{"compound": "Au₃Ca₂Sb", "space_group": "Pmm2, no. 25", "method": "DFT-r2SCAN", "spectral reflectance R(λ) at 450 nm [%]": 43, "spectral reflectance R(λ) at 550 nm [%]": 38, "spectral reflectance R(λ) at 633 nm [%]": 50, "spectral reflectance R(λ) at 650 nm [%]": 51}
{"compound": "BaIrGeBi", "space_group": "P4/nmm, no. 129", "method": "r2SCAN+rVV10", "spectral reflectance R(λ) at 450 nm [%]": 42, "spectral reflectance R(λ) at 550 nm [%]": 49, "spectral reflectance R(λ) at 633 nm [%]": 57, "spectral reflectance R(λ) at 650 nm [%]": 58}
{"compound": "Pt₂Rh₃Ru₄", "space_group": "C2/m, no. 12", "method": "DFT-r2SCAN", "spectral reflectance R(λ) at 450 nm [%]": 77, "spectral reflectance R(λ) at 550 nm [%]": 79, "spectral reflectance R(λ) at 633 nm [%]": 80, "spectral reflectance R(λ) at 650 nm [%]": 80}